rhombohedral V$_{3}$Cr$_{3}$Ga$_{2}$(10$\bar{1}$1) surface (space group R32), half a plane of V termination above VCrGa | r2SCAN | outward relaxation of surface V atoms relative to the slab center -0.05 Å
orthorhombic As$_{2}$Se$_{3}$(101) surface (space group Pnma), Se termination above Se | r2SCAN+rVV10 | outward relaxation of surface Se atoms relative to the slab center -0.38 Å
SnNb5Se8 (space group C2/m), (31-3) surface, ending in Nb (out of NbSe2) over Se, Se, 2 Se (out of NbSe2) and SnNb3 | r2SCAN | outward relaxation of surface Nb atoms relative to the slab center -0.38 Å
tetragonal SrPt$_{2}$Al$_{2}$(001) surface (space group I4/mmm), half a plane of Sr termination above Pt | r2SCAN | outward relaxation of surface Sr atoms relative to the slab center -0.12 Å
triclinic BaSb$_{2}$F$_{12}$($\bar{1}$11) surface (space group P$\bar{1}$), F termination above half a plane of F, F, Sb, F, 2 F and Ba | r2SCAN+rVV10 | outward relaxation of surface F atoms relative to the slab center 0.09 Å
rhombohedral MnWF$_{6}$(01$\bar{1}$2) surface (space group R$\bar{3}$), F termination above 2 F | r2SCAN+U | outward relaxation of surface F atoms relative to the slab center 0.01 Å
SrTiSi2O7 (space group Cmcm), (010) surface, ending in Sr over 4 O | r2SCAN | outward relaxation of surface Sr atoms relative to the slab center -0.46 Å
Pd5In3 (space group Pbam), (201) surface, ending in Pd2In over PdIn | r2SCAN | outward relaxation of surface Pd atoms relative to the slab center -0.15 Å | outward relaxation of surface In atoms relative to the slab center 0.06 Å